DFT results

r2SCAN gives orthorhombic TiPdCu intermetallic (No. 62) a cell volume V of 170.4 Å³ and a number of atoms in the cell of 12.
r2SCAN gives monoclinic La8CoRhIr2 intermetallic (No. 10) a volume of the unit cell of 394.2 Å³ and a number of formula units Z of 1.